crystal; symmetry; system; functional; E_f(H_i⁺, E_F = E_VBM) from HSE06 referenced to H2(g) [eV]
CuAu2TaTe4; P-42m; interstitial H; the study of a defect in HSE06 (with r²SCAN+rVV10's lattice and size correction); 1.75